First-principles data

Formula & Symmetry & Case & measured & Functional & Remark & Result \\
\hline
AlCV$_{2}$ MAX phase & P6$_{3}$/mmc, hexagonal & element: Al & - & r2SCAN, harmonic & - & first phonon band gap edge ratio from r2SCAN (upper/lower, 1 when there is no gap) 1.61; zero-point energy (ZPE) calculated with r2SCAN 70.0 meV/atom; r2SCAN vibrational entropy at 298 K 66.4 J/(mol K); average vibrational frequency of Al (r2SCAN) 276 cm-1; average force constant of the Al atoms from the r2SCAN meta-GGA 129 N/m; square root of the one-axis MSD of aluminum atoms at 0 K calculated with the r²SCAN functional 0.0494 Å \\
a-Ge$_{27.27}$Sb$_{18.18}$Te$_{54.55}$ & - & - & - & r2SCAN+rVV10 & a learned potential made the glass & vibrational entropy S$_{vib}$ at 300 K 5.74 k_B per atom; zero point energy E$_{ZP}$ 19.3 meV/atom \\
Ba$_{3}$Pt$_{4}$Zn$_{7}$ & C2/m, monoclinic & - & - & DFT-r2SCAN & - & ΔE$_{hull}$ 49 meV/atom; cohesive energy 3.38 eV/atom; electronic DOS g(E$_{F}$) 0.40 per eV per atom; unrenormalised electronic heat capacity coefficient 13.2 mJ/(mol K²); mass per unit volume 8.87 g/cc; formation energy E$_{f}$ calculated with spin–orbit coupling (SOC) -0.561 eV/atom \\
pyrophanite (MnO$_{3}$Ti) & R-3, rhombohedral & - & heat capacity = 99.82 J/(mol K) (298 K) & r2SCAN+U & - & constant-volume heat capacity at 50 K 10.0 J/(mol K); constant-volume heat capacity at 100 K 35.0 J/(mol K); constant-volume heat capacity at 200 K 75.0 J/(mol K); constant-volume heat capacity at 298 K 95.5 J/(mol K); constant-volume heat capacity at 600 K 116.0 J/(mol K); constant-volume heat capacity at 1000 K 121.5 J/(mol K) \\
BaCuFS & P4/nmm, tetragonal & - & - & r2SCAN, quasi-harmonic to first order, at constant pressure, with the electrons' part, if any & - & r2SCAN isobaric heat capacity at 300 K 98.4 J/(mol K) \\
Ca$_{3}$P$_{2}$ & C2/m, monoclinic & - & Ca3P2 (phase not stated): heat capacity = 27.8 cal/(mol K) (298.15 K) & r2SCAN+rVV10 & - & constant-volume heat capacity at 50 K 26.5 J/(mol K); constant-volume heat capacity at 100 K 69.5 J/(mol K); constant-volume heat capacity at 200 K 105.0 J/(mol K); constant-volume heat capacity at 298 K 115.0 J/(mol K); constant-volume heat capacity at 600 K 122.0 J/(mol K); constant-volume heat capacity at 1000 K 124.0 J/(mol K) \\
a-Si$_{0.61}$B$_{0.39}$O$_{1.06}$N$_{0.5}$ & - & - & - & r2SCAN+rVV10 & a learned potential made the glass & vibrational entropy S$_{vib}$ at 300 K 1.43 k_B per atom; zero point energy E$_{ZP}$ 117 meV/atom \\
Al$_{2}$Rb$_{2}$Sb$_{3}$ & C2/m, monoclinic & - & - & r2SCAN+rVV10 & - & ΔE$_{hull}$ 56 meV/atom; cohesive energy 2.91 eV/atom; electronic DOS g(E$_{F}$) 0.21 per eV per atom; unrenormalised electronic heat capacity coefficient 3.50 mJ/(mol K²); mass per unit volume 4.13 g/cc; formation energy E$_{f}$ calculated with spin–orbit coupling (SOC) -0.401 eV/atom \\
Ge$_{2}$IrPt & Pmc2$_{1}$, orthorhombic & - & - & DFT-r2SCAN & - & ΔE$_{hull}$ 0.0 meV/atom; cohesive energy 5.60 eV/atom; electronic DOS g(E$_{F}$) 0.14 per eV per atom; unrenormalised electronic heat capacity coefficient 1.32 mJ/(mol K²); mass per unit volume 13.86 g/cc; formation energy E$_{f}$ calculated with spin–orbit coupling (SOC) -0.428 eV/atom \\
BaCaAuZn & Amm2 & - & - & DFT-r2SCAN & - & ΔE$_{hull}$ 62 meV/atom; cohesive energy 2.74 eV/atom; electronic DOS g(E$_{F}$) 0.67 per eV per atom; unrenormalised electronic heat capacity coefficient 6.32 mJ/(mol K²); mass per unit volume 5.97 g/cc; formation energy E$_{f}$ calculated with spin–orbit coupling (SOC) -0.499 eV/atom \\
Au$_{2}$PrSi$_{2}$ & I4/mmm, tetragonal & - & - & DFT-r2SCAN & - & entropy of lattice vibrations at 50 K 32.5 J/(mol K); entropy of lattice vibrations at 100 K 78.5 J/(mol K); entropy of lattice vibrations at 200 K 145.5 J/(mol K); entropy of lattice vibrations at 298 K 190.5 J/(mol K); entropy of lattice vibrations at 600 K 274.5 J/(mol K); entropy of lattice vibrations at 1000 K 337.5 J/(mol K) \\
AsS$_{4}$Y & P-1, triclinic & - & - & r2SCAN+rVV10 & - & entropy of lattice vibrations at 50 K 20.4 J/(mol K); entropy of lattice vibrations at 100 K 58.2 J/(mol K); entropy of lattice vibrations at 200 K 127.2 J/(mol K); entropy of lattice vibrations at 298 K 177.6 J/(mol K); entropy of lattice vibrations at 600 K 276.0 J/(mol K); entropy of lattice vibrations at 1000 K 351.0 J/(mol K) \\
Al$_{3}$Pd$_{2}$U & P6/mmm, hexagonal & - & Sommerfeld coefficient = 150 mJ/(mol K²) (ordered state) & DFT-r2SCAN & - & ΔE$_{hull}$ 0.0 meV/atom; cohesive energy 4.80 eV/atom; electronic DOS g(E$_{F}$) 0.31 per eV per atom; unrenormalised electronic heat capacity coefficient 4.44 mJ/(mol K²); mass per unit volume 8.33 g/cc; formation energy E$_{f}$ calculated with spin–orbit coupling (SOC) -0.719 eV/atom \\
CaLaPd & I4mm, tetragonal & - & - & DFT-r2SCAN & - & ΔE$_{hull}$ 89 meV/atom; cohesive energy 3.86 eV/atom; electronic DOS g(E$_{F}$) 0.92 per eV per atom; unrenormalised electronic heat capacity coefficient 6.48 mJ/(mol K²); mass per unit volume 5.30 g/cc \\
Ag$_{3}$Ba$_{4}$Mg & Pmm2, orthorhombic & - & - & DFT-r2SCAN & - & ΔE$_{hull}$ 28 meV/atom; cohesive energy 2.50 eV/atom; electronic DOS g(E$_{F}$) 0.75 per eV per atom; unrenormalised electronic heat capacity coefficient 14.16 mJ/(mol K²); mass per unit volume 4.84 g/cc \\
AlSiO3 & P-31m & - & - & DFT-r2SCAN & - & entropy of lattice vibrations at 50 K 1.0 J/(mol K); entropy of lattice vibrations at 100 K 6.0 J/(mol K); entropy of lattice vibrations at 200 K 27.5 J/(mol K); entropy of lattice vibrations at 298 K 53.0 J/(mol K); entropy of lattice vibrations at 600 K 119.0 J/(mol K); entropy of lattice vibrations at 1000 K 177.0 J/(mol K) \\
Nb$_{2}$S$_{6}$W & C2/m, monoclinic & - & - & PBEsol+DMFT & - & Sommerfeld coefficient γ 6.381 mJ/(mol K²) \\
Pr4As3 & I-43d & - & density = 7.196 g/cm³ (anti-Th3P4 type, X-ray diffraction) & r2SCAN+rVV10 & - & ΔE$_{hull}$ 33 meV/atom; electronic DOS g(E$_{F}$) 0.96 per eV per atom; unrenormalised electronic heat capacity coefficient 15.82 mJ/(mol K²); mass per unit volume 7.03 g/cc \\
P$_{2}$Sr & P2$_{1}$/m, monoclinic & - & - & DFT-r2SCAN & - & ΔE$_{hull}$ 95 meV/atom; cohesive energy 3.72 eV/atom; electronic DOS g(E$_{F}$) 0.20 per eV per atom; unrenormalised electronic heat capacity coefficient 1.41 mJ/(mol K²); mass per unit volume 3.58 g/cc \\
NNiTi$_{3}$ & Cmcm, orthorhombic & - & - & PBEsol+DMFT & - & Sommerfeld coefficient γ 8.420 mJ/(mol K²) \\
GaAl2P2N & Imm2 & - & - & PET-OMAD-S (machine-learned potential) & - & lowest zone-center optical phonon frequency (negative if imaginary) 109.2 cm-1; isotropically averaged linear thermal expansion coefficient (TEC) at 300 K 4.307 ×10⁻⁶ K⁻¹; Gruneisen gamma at 300 K 0.674; constant-pressure heat capacity at 300 K 121.20 J/(mol K); entropy at 298.15 K 125.46 J/(mol K) \\
Br$_{8}$Fe$_{2}$RbZn & C2/m, monoclinic & - & - & r2SCAN+U+rVV10 & - & ΔE$_{hull}$ 109 meV/atom; electronic DOS g(E$_{F}$) 0.47 per eV per atom; unrenormalised electronic heat capacity coefficient 13.2 mJ/(mol K²); mass per unit volume 4.01 g/cc \\
Al$_{3}$Ba$_{2}$Ge & Pmm2, orthorhombic & - & - & DFT-r2SCAN & - & ΔE$_{hull}$ 28 meV/atom; cohesive energy 3.55 eV/atom; electronic DOS g(E$_{F}$) 0.49 per eV per atom; unrenormalised electronic heat capacity coefficient 6.96 mJ/(mol K²); mass per unit volume 3.93 g/cc \\
Mo$_{3}$NbSe$_{8}$ & P-6m2, hexagonal & - & - & PBEsol+DMFT & - & Sommerfeld coefficient γ 8.09 mJ/(mol K²) \\